DFT results

Crystal; Space group; System; Method; Result
tetragonal AgIn₂SbTe₂; I-4m2; p-type conduction; HSE06 + SOC; "Seebeck coefficient at 600 K and a carrier concentration of 1e+18 cm⁻³ 205 uV/K; Seebeck coefficient at 600 K and a carrier concentration of 1e+19 cm⁻³ 319 uV/K; Seebeck coefficient at 600 K and a carrier concentration of 1e+20 cm⁻³ 156 uV/K; Seebeck coefficient at 600 K and a carrier concentration of 1e+21 cm⁻³ 52 uV/K"
tetragonal Sr₂Sc₂O₅; P4/mmm; p-type conduction; r²SCAN + SOC; "Seebeck coefficient at 600 K and a carrier concentration of 1e+18 cm⁻³ 657 uV/K; Seebeck coefficient at 600 K and a carrier concentration of 1e+19 cm⁻³ 459 uV/K; Seebeck coefficient at 600 K and a carrier concentration of 1e+20 cm⁻³ 263 uV/K; Seebeck coefficient at 600 K and a carrier concentration of 1e+21 cm⁻³ 104 uV/K"
rhombohedral Sr₄PtO₆; R-3c; n-type conduction; HSE06 + SOC; "Seebeck coefficient at 600 K and a carrier concentration of 1e+18 cm⁻³ -806 uV/K; Seebeck coefficient at 600 K and a carrier concentration of 1e+19 cm⁻³ -607 uV/K; Seebeck coefficient at 600 K and a carrier concentration of 1e+20 cm⁻³ -408 uV/K; Seebeck coefficient at 600 K and a carrier concentration of 1e+21 cm⁻³ -208 uV/K"
orthorhombic Al₃O₃N; Pnma; n-type conduction; HSE06 + SOC; "Seebeck coefficient at 600 K and a carrier concentration of 1e+18 cm⁻³ -456 uV/K; Seebeck coefficient at 600 K and a carrier concentration of 1e+19 cm⁻³ -262 uV/K; Seebeck coefficient at 600 K and a carrier concentration of 1e+20 cm⁻³ -99 uV/K"